## Mg-doped CuAlO₂ (10^19.3 cm⁻³) grown at 1060 °C with an anion share of 1 and a Cu share of 0
VASP (PBEsol) results
remark: a lower limit
log₁₀ of the solubility C_sol in cm⁻³: 21.50